First-principles data

| Crystal | Symmetry | Method | Remark | Hole conductivity effective mass (directional harmonic mean) [m_e] |
|---|---|---|---|---|
| CuPF6 | Fm-3m | optB88-vdW | doubtful | 6.022 |
| GaPOS3 | P1 | vdW-DF | doubtful | 1.205 |